Formula & Symmetry & Case & Theory & Remark & Result \\
\hline
Zr$_{2}$CuGe$_{4}$ & Cmcm, #63 & (010) surface & the study of adsorption in HSE06+D4 (starting from r2SCAN's structures) & - & H* adsorption energy ΔE$_{ads}$ (hybrid DFT, HSE06+D4) 0.10 eV; adsorption energy E$_{ads}$ of OH calculated using HSE06 with the D4 dispersion correction -0.18 eV; E$_{ads}$(H) − E$_{ads}$(OH) (HSE06+D4) 0.28 eV \\
Zr2N2Te & P63/mmc & (0001) surface & the study of adsorption in HSE06+D4 (starting from r2SCAN's structures) & - & H* adsorption energy ΔE$_{ads}$ (hybrid DFT, HSE06+D4) -0.22 eV \\
Rb$_{2}$Au$_{17}$ & R-3m, #166 & (10-11) surface & the study of adsorption in HSE06+D4 (starting from r2SCAN's structures) & on one of two sides that nearly tie & H* adsorption energy ΔE$_{ads}$ (hybrid DFT, HSE06+D4) -0.25 eV; adsorption energy E$_{ads}$ of CO calculated using HSE06 with the D4 dispersion correction -0.60 eV; E$_{ads}$(H) − E$_{ads}$(CO) (HSE06+D4) 0.35 eV \\
Hf$_{2}$PSe$_{2}$ & R-3m, #166 & (0001) surface & the study of adsorption in HSE06+D4 (starting from r2SCAN's structures) & - & H* adsorption energy ΔE$_{ads}$ (hybrid DFT, HSE06+D4) 1.11 eV \\